Simulation summary

Calculations on TiCuAs2 [P4/nmm] with r2SCAN yield a colour CIELAB (L*) of 79, a colour CIELAB (a*) of 2, a colour CIELAB (b*) of 3 and a colour CIELAB (C*) of 4.
Calculations on Ca3Pd2Ge7 [Cmmm] with r2SCAN yield a colour CIELAB (L*) of 81, a colour CIELAB (a*) of 3, a colour CIELAB (b*) of 6 and a colour CIELAB (C*) of 7.
With r2SCAN, we obtain for Cu4Au3Al2 [P-1] a colour CIELAB (L*) of 82, a colour CIELAB (a*) of 5, a colour CIELAB (b*) of 6 and a colour CIELAB (C*) of 8.
With r2SCAN+rVV10, we obtain for Ba3Cu2As4 [C2/m] a colour CIELAB (L*) of 71, a colour CIELAB (a*) of -2, a colour CIELAB (b*) of 4 and a colour CIELAB (C*) of 4.
Calculations on Sc2PtZn [Fm-3m] with r2SCAN yield a colour CIELAB (L*) of 63, a colour CIELAB (a*) of 16, a colour CIELAB (b*) of 2 and a colour CIELAB (C*) of 16.
With r2SCAN+rVV10, we obtain for La6IrSe3S2 [C2/m] a colour CIELAB (L*) of 49, a colour CIELAB (a*) of 5, a colour CIELAB (b*) of -18 and a colour CIELAB (C*) of 18.
With r2SCAN+rVV10, we obtain for La4Te2S3 [Cmce] a colour CIELAB (L*) of 55, a colour CIELAB (a*) of -4, a colour CIELAB (b*) of -9 and a colour CIELAB (C*) of 9.
Calculations on Ti4Pd3Zn2 [P-3m1] with r2SCAN yield a colour CIELAB (L*) of 77, a colour CIELAB (a*) of 3, a colour CIELAB (b*) of 3 and a colour CIELAB (C*) of 4.
With r2SCAN, we obtain for LaNi [Pnma] a colour CIELAB (L*) of 81, a colour CIELAB (a*) of 1, a colour CIELAB (b*) of 1 and a colour CIELAB (C*) of 1.
Calculations on TlCu6O8Br [Fm-3m] with r2SCAN yield a colour CIELAB (L*) of 62, a colour CIELAB (a*) of -2, a colour CIELAB (b*) of 1 and a colour CIELAB (C*) of 2.
Calculations on Ca2MgAu4Si3 [P-4m2] with r2SCAN yield a colour CIELAB (L*) of 76, a colour CIELAB (a*) of 0.00, a colour CIELAB (b*) of 4 and a colour CIELAB (C*) of 4.
With r2SCAN+rVV10, we obtain for LaScTe2 [R-3m] a colour CIELAB (L*) of 46, a colour CIELAB (a*) of 19, a colour CIELAB (b*) of -8 and a colour CIELAB (C*) of 20.
With r2SCAN, we obtain for BaPd5Ge3 [Cmcm] a colour CIELAB (L*) of 79, a colour CIELAB (a*) of 0.00, a colour CIELAB (b*) of 5 and a colour CIELAB (C*) of 5.
With r2SCAN, we obtain for ScPd6Ga2 [C2/m] a colour CIELAB (L*) of 76, a colour CIELAB (a*) of 4, a colour CIELAB (b*) of 1 and a colour CIELAB (C*) of 4.
With r2SCAN, we obtain for SrIr2Ga2 [P4/nmm] a colour CIELAB (L*) of 81, a colour CIELAB (a*) of -1, a colour CIELAB (b*) of 2 and a colour CIELAB (C*) of 3.
Calculations on YSc5P6 [C2/m] with r2SCAN yield a colour CIELAB (L*) of 70, a colour CIELAB (a*) of 1, a colour CIELAB (b*) of 1 and a colour CIELAB (C*) of 2.
With r2SCAN, we obtain for AgGa2Al9 [P4/mmm] a colour CIELAB (L*) of 97, a colour CIELAB (a*) of 0.00, a colour CIELAB (b*) of 0.00 and a colour CIELAB (C*) of 0.00.
With r2SCAN, we obtain for CaSn4 [Cmcm] a colour CIELAB (L*) of 90, a colour CIELAB (a*) of 1, a colour CIELAB (b*) of 3 and a colour CIELAB (C*) of 3.
Calculations on MgIr3Si7 [R-3c] with r2SCAN yield a colour CIELAB (L*) of 71, a colour CIELAB (a*) of 0.00, a colour CIELAB (b*) of -1 and a colour CIELAB (C*) of 1.
With r2SCAN, we obtain for Ti4N3 [I4/mmm] a colour CIELAB (L*) of 80, a colour CIELAB (a*) of 0.00, a colour CIELAB (b*) of 0.00 and a colour CIELAB (C*) of 1.
With r2SCAN, we obtain for Li4PdCd [Cmcm] a colour CIELAB (L*) of 89, a colour CIELAB (a*) of 1, a colour CIELAB (b*) of 13 and a colour CIELAB (C*) of 13.
With r2SCAN, we obtain for Hf6MnRu5 [Immm] a colour CIELAB (L*) of 78, a colour CIELAB (a*) of 0.00, a colour CIELAB (b*) of 3 and a colour CIELAB (C*) of 3.
Calculations on YZr2Ga2 [P4/mbm] with r2SCAN yield a colour CIELAB (L*) of 71, a colour CIELAB (a*) of 6, a colour CIELAB (b*) of 2 and a colour CIELAB (C*) of 6.
With r2SCAN+rVV10, we obtain for BaRhBiSb [Cmcm] a colour CIELAB (L*) of 73, a colour CIELAB (a*) of 1, a colour CIELAB (b*) of 9 and a colour CIELAB (C*) of 9.